First-principles data

Q: What does r2SCAN give for MgBeSn2P4 (I-4)?
A: The vibrational free energy (50 K) is 49 meV/atom, the vibrational free energy (100 K) is 46 meV/atom, the vibrational free energy (200 K) is 33 meV/atom, the vibrational free energy (298 K) is 12 meV/atom, the vibrational free energy (600 K) is -95 meV/atom and the vibrational free energy (1000 K) is -293 meV/atom.

Task: estimate the r2SCAN+rVV10 result for BeSnSb2 (I-42d).
Answer: vibrational free energy (50 K) 37 meV/atom, vibrational free energy (100 K) 32 meV/atom, vibrational free energy (200 K) 12 meV/atom, vibrational free energy (298 K) -19 meV/atom, vibrational free energy (600 K) -153 meV/atom and vibrational free energy (1000 K) -390 meV/atom